Computed values

formula  space group  measured  theory  result
monoclinic Al$_3$BS$_6$  Pc  -  r²SCAN  ρ 2.34 g/cc; atomization energy per atom 4.47 eV atom⁻¹
tetragonal SnGa$_2$CaAs$_4$  I$\bar{4}$2m  -  r2SCAN+rVV10  ρ 4.62 g/cc; decomposition energy (negative if stable) 180 meV/atom; atomization energy per atom 3.40 eV atom⁻¹
half-Heusler titanium nickel tin  -  density 7.14 g/cm³ (AgAsMg type, powder, X-ray density)  r2SCAN+rVV10  ρ 7.33 g/cc; decomposition energy (negative if stable) -139 meV/atom; atomization energy per atom 5.00 eV atom⁻¹
RbAuAl2Te4  P2/m  -  r²SCAN  ρ 4.29 g/cc; decomposition energy (negative if stable) 65 meV/atom; atomization energy per atom 3.18 eV atom⁻¹